Computed values

Boltzmann equation in r²SCAN+U, with V's mass set to 24.3 predicts that Mg4VO5 (magnesium vanadium oxide) (#87) (temperature: 300, grain: 50, mass of: V, mass: 24.3) (remark: without scattering by spins) has a κ_lat,b(300 K) from r²SCAN+U BTE calculations with the mass of one atomic species changed of 39.18 W/m·K, a lattice thermal conductivity along the c axis at 300 K (BTE, r2SCAN+U, one element's mass altered) of 37.88 W/m·K and an average lattice thermal conductivity for a grain size of 50 nm at 300 K (BTE, r2SCAN+U, atomic mass of one element changed) of 18.09 W/m·K.